DFT results

| Crystal | Space group | Method | Remark | Bulk-to-shear modulus ratio | v_l [km s⁻¹] | Shear wave velocity [km s⁻¹] | Debye sound velocity v_D [km s⁻¹] | Debye characteristic temperature [K] | Theoretical minimum κ_L [W m-1 K-1] |
|---|---|---|---|---|---|---|---|---|---|
| rhombohedral Y8Si3Te4S | R-3m | r²SCAN+rVV10 | metallic, and in good metals electrons carry most of the heat | 1.52 | 5.02 | 2.97 | 3.29 | 328 | 0.68 |